First-principles data

compound & symmetry & case & method & remark & result \\
\hline
SrCaMgPAs & Cmc21 & at 1 GPa & DFT-PBEsol & - & lowest optical phonon at the zone centre (negative if imaginary) 80.95 cm⁻¹ \\
ordered In0.8Ga0.2P0.2As0.8 & #160 & under biaxial strain of +4.5% in the (0001) plane & PET-OMat-S (machine-learned potential) & - & lowest optical phonon at the zone centre (negative if imaginary) 33.95 cm⁻¹ \\
ordered Al2CS0.5Se0.5 & #82 & - & DFT-PBEsol & - & lowest optical phonon at the zone centre (negative if imaginary) 157.4 cm⁻¹; mean electronic relative permittivity 7.074; long-wavelength refractive index (mean over directions) 2.660 \\
Cu2Mo & #191 & - & DFT (LDA) & - & lowest optical phonon at the zone centre (negative if imaginary) 84.94 cm⁻¹ \\
1T-GeI2 & - & +1.5% biaxial strain in (0001), no Poisson relaxation & r2SCAN+rVV10 & - & lowest optical phonon at the zone centre (negative if imaginary) 48.83 cm⁻¹ \\
MoN2 & P63/mmc & -2.4% uniaxial strain along [11-20] & DFT-PBEsol & - & lowest optical phonon at the zone centre (negative if imaginary) 162.1 cm⁻¹; mean lattice thermal conductivity at 300 K 133.4 W/(m K); lattice thermal conductivity across the c axis at 300 K 131.7 W/(m K); lattice thermal conductivity along the c axis at 300 K 136.9 W/(m K); mean lattice thermal conductivity at 300 K with a single isotope of each element 189.9 W/(m K) \\
ordered Cd0.2Hg0.8S0.6Te0.4 & #160 & in the unit cell of MgHg4S3Te2 & DFT-r2SCAN & - & lowest optical phonon at the zone centre (negative if imaginary) 15.33 cm⁻¹ \\
Al4Pt2Ru & #166 & uniaxial strain ∥ [0001]: +1% & DFT-r2SCAN & - & lowest optical phonon at the zone centre (negative if imaginary) 96.31 cm⁻¹ \\
Se3Zr & #11 & uniaxially strained by +2% along [010], zero transverse strain & rVV10 & - & lowest optical phonon at the zone centre (negative if imaginary) 38.91 cm⁻¹ \\
CuO3Sn & #62 & - & DFT-PBEsol & - & lowest optical phonon at the zone centre (negative if imaginary) -167.7 cm⁻¹ \\
ordered Cs0.5K0.5TlO & #8 & - & DFT-HSE06 & - & lowest optical phonon at the zone centre (negative if imaginary) 44.64 cm⁻¹ \\
Ag8Ni & #139 & - & DFT-PBEsol & - & lowest optical phonon at the zone centre (negative if imaginary) 89.50 cm⁻¹ \\
Br5CsMgRb2 & #71 & under biaxial strain of -1.5% in the (100) plane & DFT-r2SCAN & - & lowest optical phonon at the zone centre (negative if imaginary) 37.68 cm⁻¹; mean electronic relative permittivity 2.687; long-wavelength refractive index (mean over directions) 1.639 \\
AlB2-type B2Cr & - & sheared by +0.75% between the [1-100] and [11-20] axes & DFT-r2SCAN & - & lowest optical phonon at the zone centre (negative if imaginary) 421.8 cm⁻¹ \\
ordered AgGa0.5Al0.5O2 & #164 & - & DFT-PBEsol & - & lowest optical phonon at the zone centre (negative if imaginary) 40.89 cm⁻¹; mean lattice thermal conductivity at 300 K 27.11 W/(m K); lattice thermal conductivity across the c axis at 300 K 27.46 W/(m K); lattice thermal conductivity along the c axis at 300 K 26.40 W/(m K); mean lattice thermal conductivity at 300 K with a single isotope of each element 27.51 W/(m K) \\
Pb2Ru & #140 & - & PET-MAD-S 1.6 (machine-learned potential) & - & lowest optical phonon at the zone centre (negative if imaginary) 50.18 cm⁻¹ \\
MgCdSnS3 & P3m1 & - & DFT-HSE06 & - & lowest optical phonon at the zone centre (negative if imaginary) 55.99 cm⁻¹ \\
ordered BeS0.2Te0.8 & #160 & under biaxial strain of +1% in the (10-10) plane & DFT-r2SCAN & - & lowest optical phonon at the zone centre (negative if imaginary) 49.50 cm⁻¹ \\
CrIrTa2 & #123 & at 8 gigapascals & DFT-HSE06 & - & lowest optical phonon at the zone centre (negative if imaginary) 117.1 cm⁻¹ \\
ScSbS2 & P1 & on the lattice of ScBiS2 & PET-MAD-S 1.6 (machine-learned potential) & doubtful & lowest optical phonon at the zone centre (negative if imaginary) 44.24 cm⁻¹ \\
AlGaSrTe4 & #125 & - & DFT-HSE06 & - & lowest optical phonon at the zone centre (negative if imaginary) 42.31 cm⁻¹ \\
KRhSe2 & R3m & +1.5% biaxial strain in the (0001) plane & DFT-r2SCAN & - & lowest optical phonon at the zone centre (negative if imaginary) 100.6 cm⁻¹ \\
Ru2VZn & #123 & at 12 gigapascals & PET-OMAD-S (machine-learned potential) & - & lowest optical phonon at the zone centre (negative if imaginary) 157.1 cm⁻¹ \\
ZnSnS3 & R-3 & - & DFT-r2SCAN & - & lowest optical phonon at the zone centre (negative if imaginary) 73.23 cm⁻¹; mean electronic relative permittivity 6.553; long-wavelength refractive index (mean over directions) 2.560 \\
CdK2P2Rb2 & #166 & - & DFT-r2SCAN & - & lowest optical phonon at the zone centre (negative if imaginary) 44.38 cm⁻¹; mean lattice thermal conductivity at 300 K 0.828 W/(m K); lattice thermal conductivity across the c axis at 300 K 0.839 W/(m K); lattice thermal conductivity along the c axis at 300 K 0.805 W/(m K); mean lattice thermal conductivity at 300 K with a single isotope of each element 0.831 W/(m K) \\
CPbSiSn & #160 & - & DFT-HSE06 & - & lowest optical phonon at the zone centre (negative if imaginary) 20.86 cm⁻¹ \\
MnTaV & #74 & - & DFT-PBEsol & - & lowest optical phonon at the zone centre (negative if imaginary) 144.4 cm⁻¹ \\
CrF6Sr & #149 & - & PBEsol+U & - & lowest optical phonon at the zone centre (negative if imaginary) 28.22 cm⁻¹ \\
CdMgSSe2Zn & #9 & uniaxial strain ∥ [010]: -1.5% & DFT-r2SCAN & - & lowest optical phonon at the zone centre (negative if imaginary) 46.85 cm⁻¹; mean electronic relative permittivity 5.303; long-wavelength refractive index (mean over directions) 2.303 \\
CsZn4BiAs2 & P4/mmm & - & DFT (LDA) & - & lowest optical phonon at the zone centre (negative if imaginary) -48.81 cm⁻¹ \\
ordered K0.5Li0.5MgBi & #99 & - & DFT-PBEsol & - & lowest optical phonon at the zone centre (negative if imaginary) 54.07 cm⁻¹ \\
AuPt5 & #123 & under biaxial strain of -1.2% in the (001) plane & SevenNet-0 (machine-learned potential) & - & lowest optical phonon at the zone centre (negative if imaginary) 37.95 cm⁻¹ \\